crystal	symmetry	theory	result
Na₂ZnSiTe₄	I4̄	PET-OMat-S (machine-learned potential)	unit cell volume 545.0 Å³; number of formula units Z 2; volume per atom 34.06 Å³
Ca₂AgAuTi₄O₁₂	P4₂/nmc	r2SCAN meta-GGA	conventional cell volume (Z = 2) 442.8 Å³